{"formula": "VP2O7", "sg": "P-1", "xc": "r2SCAN+U", "electric field gradient Vzz at V [×10²¹ V/m²]": 8.19, "asymmetry parameter η of the V EFG tensor": 0.26, "abs(CQ) for V [MHz]": 10.3, "highest ν_NQR(V) [MHz]": 2.19}
{"formula": "I4/mcm Ta2B(001) on F-43m NiMnSb(100)", "xc": "r2SCAN+rVV10", "work of separation (WoS) [J/m²]": 4.63, "closest atomic contact across the interface [Å]": 2.46, "contact potential [eV]": 1.05}
{"formula": "monoclinic Ag₃RuBr₇", "sg": "Cm", "xc": "r2SCAN+rVV10", "transport spin polarization Pt [%]": -91}
{"formula": "hexagonal BaHfAu₂Ga₂", "sg": "P-6m2", "xc": "GGA-PBEsol", "lowest zone-center optical phonon frequency (negative if imaginary) [cm^-1]": 57.81, "ρph(300 K) in the ab plane [μΩ cm]": 45.32, "phonon-limited resistivity along the c axis at 300 K [μΩ cm]": 157.3, "total EPC strength λ": 0.415, "electronic mean free path ℓ at 300 K [nm]": 4.613}
{"formula": "SrSi", "sg": "Pnma", "xc": "r²SCAN", "CIELAB lightness": 70, "color coordinate a*": 4, "b*": 5, "chroma C*": 6}
{"formula": "MgZnTe2", "sg": "P-4m2", "xc": "HSE", "computed minimum direct band gap [eV]": 2.55}
{"formula": "Ac2Ni3O9", "sg": "I23", "xc": "HSE", "net magnetization [μ_B/atom]": 0.00}
{"formula": "hexagonal CrMnGaC", "sg": "P6₃mc", "xc": "r²SCAN", "optical dielectric constant (real part, 633 nm)": 6.4, "imaginary permittivity ε″ at 633 nm": 27}
{"formula": "tetragonal Sr₃Fe₂O₅Br₂", "sg": "I4/mmm", "xc": "r2SCAN+U+rVV10", "m*_DOS (electrons) [mₑ]": 32, "conduction-band effective DOS at 300 K [cm⁻³]": 4.6e+21, "separation between the lowest conduction band and the next one of the same spin [eV]": 0.00, "hole effective mass mh* [mₑ]": 1.0, "density-of-states mass md* for holes [mₑ]": 4.1, "effective density of states in the valence band at 300 K [cm⁻³]": 2.1e+20}
{"formula": "tetragonal CoNi₁₂Cu₃", "sg": "P4/mmm", "xc": "vdW-DF2", "cell volume per atom [A^3/atom]": 12.0}
{"formula": "tetragonal ordered Ti₀.₅Hf₀.₅Ga₃", "sg": "P4/mmm", "case": "on the lattice of ScHfGa6", "xc": "GGA-PBEsol", "ρph(300 K) in the ab plane [μΩ cm]": 21.38, "phonon-limited resistivity along the c axis at 300 K [μΩ cm]": 21.10, "total EPC strength λ": 0.863, "electronic mean free path ℓ at 300 K [nm]": 4.533}
{"formula": "tetragonal ZnSb₂O₆", "sg": "P4₂/mnm", "case": "at 600 K", "xc": "r²SCAN", "lattice thermal conductivity κL in the a direction [W/(m·K)]": 8.6, "b-axis lattice thermal conductivity [W/(m·K)]": 8.6, "lattice thermal conductivity along the c axis [W/(m·K)]": 9.1}
{"formula": "wurtzite MgSe", "case": "type: rock salt", "xc": "the RPA on a second structure type (on r2SCAN's orbitals)", "relative energy of the rocksalt phase in the random-phase approximation [meV atom⁻¹]": -7}
{"formula": "tetragonal LaC₂", "sg": "I4/mmm", "xc": "r²SCAN", "ħω_max [meV]": 220}
{"formula": "monoclinic MnCrF₅", "sg": "C2/c", "xc": "r2SCAN+U", "modulus of rigidity (G) [GPa]": 37, "Young's modulus E [GPa]": 96}
{"formula": "tetragonal Mg₅SiSb", "sg": "P4/mmm", "xc": "r²SCAN", "bulk elastic modulus [GPa]": 47}
{"formula": "triclinic C₁₇H₁₁LaO₁₁", "sg": "P-1", "xc": "r2SCAN+rVV10 shifted to the HSE06 gap", "589 nm refractive index along an indicatrix axis inclined at 46° to b": 1.58, "refractive index at 589 nm at 33° to the c axis": 1.96, "n (λ = 589 nm, E at 33° to a)": 1.98}
{"formula": "orthorhombic Sr₅Sb₂O₂", "sg": "Ima2", "xc": "HSE", "computed minimum direct band gap [eV]": 2.04, "computed electronic band gap Eg with SOC included [eV]": 1.80, "computed smallest direct gap including spin–orbit coupling (SOC) [eV]": 1.86}
{"formula": "Sr4Cu2O7", "sg": "P21/c", "case": "C on O's site, site 4e at 0.0 0.51 0.77", "xc": "r2SCAN with HSE06 band edges", "remark": "further charges may be stable", "number of singly occupied orbitals in the +2 charge state": 0.00, "number of singly occupied orbitals in the +1 charge state": 1}
{"formula": "monoclinic CdPaBr₆", "sg": "C2/m", "xc": "r2SCAN+rVV10 shifted to the HSE06 gap", "direct-transition absorption onset at α = 1 × 10⁴ cm⁻¹ [eV]": 4.39, "computed absorption onset relative to the band gap [eV]": 1.61, "direct-transition absorption onset at α = 10 × 10⁴ cm⁻¹ [eV]": 5.25, "direct absorption coefficient at 589 nm [per μm]": 0.00, "maximum theoretical PV efficiency for a 0.5-micrometer-thick absorber (direct absorption only) [%]": 0.8}
{"formula": "monoclinic Zr₂FeGe₂", "sg": "C2/m", "xc": "r²SCAN", "number of electrons in occupied 4p states per Ge atom": 3.1, "occupied Ge 4p band center relative to the Fermi level [eV]": -3.47}
{"formula": "orthorhombic Ba₃Sc(CO₃)F₇", "sg": "Cmcm", "case": "S_F defect, site 16h at 0.12 0.24 0.5", "xc": "r2SCAN with HSE06 band edges", "remark": "further charges may be stable", "PL band width W(300 K) for electron capture by the 0 state [eV]": 0.72}
{"formula": "Ta3MoN4", "sg": "P-6m2", "xc": "SOGGA11", "cell volume per atom [A^3/atom]": 10.6}
{"formula": "orthorhombic SrPbO₃", "sg": "Pnma", "xc": "r²SCAN", "ion-clamped dielectric constant": 5.72, "ionic dielectric constant ε_ion": 15.6, "index of refraction (n)": 2.39, "Δn": 0.031, "optical reflectivity at photon energies below Eg": 0.168, "electronic part of the polarisability (αel) [Å³ per formula unit]": 10.8}